Computed values

Q: What does r²SCAN+rVV10 give for monoclinic RbAmGeS4 in P21, no. 4?
A: The n(Rb 4p) per atom summed over filled states is 6.0, the occupied Rb 4p band center relative to the valence band maximum is -10.48 eV, the n(Am 6d) per atom summed over filled states is 1.9, the n(Am 5f) per atom summed over filled states is 6.3, the occupied Am 5f band center relative to the valence band maximum is -0.80 eV and the n(Ge 4s) per atom summed over filled states is 1.1.

Task: estimate the r²SCAN+U result for monoclinic lanthanum zinc vanadium oxide (La2ZnVO6) in P21/c, no. 14.
Answer: electron effective mass 12.00 m_0

Q: What does r2SCAN meta-GGA give for monoclinic intermetallic Zr2Fe3Ni4 in C2/m, no. 12?
A: The unscreened plasma frequency is 3.13 eV, the root-mean-square Fermi velocity is 2.62 ×10⁵ m/s, the figure of merit ρ0λ is 15.4 ×10⁻¹⁶ Ω m², the smallest intraband plasma frequency is 2.75 eV, the plasma frequency along the direction where it is highest is 3.40 eV and the resistivity–mean free path product along the best axis is 13.0 ×10⁻¹⁶ Ω m².

Task: estimate the r²SCAN+rVV10 shifted to the HSE06 gap result for triclinic CH4BaN6O4 in P-1, no. 2.
Answer: refractive index for 589 nm light polarised at an angle of 18° to the a-axis 1.56, refractive index at 589 nm in a direction 33° from the b axis 1.86 and refractive index at 26° from [001] at a wavelength of 589 nm 2.07

Task: estimate the r2SCAN meta-GGA result for rhombohedral ZnAlAsS in R3m, no. 160.
Answer: mn* parallel to the (001) plane 0.22 m_0 and electron effective mass me* along the c direction 0.20 m_0

Q: What does r²SCAN+rVV10 give for triclinic C15H6F3NO6S in P-1, no. 2?
A: The n(C 2p) per atom summed over filled states is 2.5, the occupied C 2p band center relative to the valence band maximum is -5.40 eV, the n(H 1s) per atom summed over filled states is 0.6, the occupied H 1s band center relative to the valence band maximum is -6.21 eV, the n(O 2p) per atom summed over filled states is 4.5 and the occupied O 2p band center relative to the valence band maximum is -4.83 eV.

Task: estimate the r2SCAN meta-GGA result for cubic intermetallic LaScIn2 in Fm-3m, no. 225.
Answer: average QTAIM charge of La 1.15 e, average QTAIM charge of Sc 1.34 e and average QTAIM charge of In -1.25 e

Task: estimate the r2SCAN meta-GGA result for a (110) slab of monoclinic ThTi2O6 (thorium titanate) in C2/c, no. 15 (O-terminated, with O and ThTiO beneath).
Answer: mean tensile surface stress (τ11 + τ22)/2 1.2 N/m

Task: estimate the r²SCAN shifted to the HSE06 gap with spin–orbit coupling result for tetragonal cesium calcium iodide (Cs3Ca2I7) in I4/mmm, no. 139.
Answer: direct optical absorption onset E_onset at 1 μm⁻¹ 4.93 eV, calculated absorption threshold measured from the band-gap energy 0.38 eV, direct optical absorption onset E_onset at 10 μm⁻¹ 5.18 eV, α_dir(589 nm) 0.00 per μm and ideal solar cell efficiency for a 0.5 μm thick absorber with direct absorption only 0.0 %

Task: estimate the r2SCAN meta-GGA result for tetragonal intermetallic LaMgPt2Ga in I-4m2, no. 119.
Answer: resistivity–mean free path product along the worst axis 19.2 ×10⁻¹⁶ Ω m²

Task: estimate the r2SCAN meta-GGA result for rhombohedral NaHCl2 in R-3m, no. 166.
Answer: hole effective mass in the ab plane 9.1 m_0 and c-axis hole effective mass 0.52 m_0

Task: estimate the r²SCAN+rVV10 result for a-B78N22 (mass density 2.094 g cm⁻³) (remark: a learned potential made the glass; the alloy has partly unmixed).
Answer: Cahill-Pohl lower limit to the thermal conductivity at 300 K 1.8 W m⁻¹ K⁻¹, Cahill minimum lattice thermal conductivity κ_min at high temperature 3.1 W m⁻¹ K⁻¹, longitudinal sound velocity 11.1 km/s and transverse speed of sound 6.61 km/s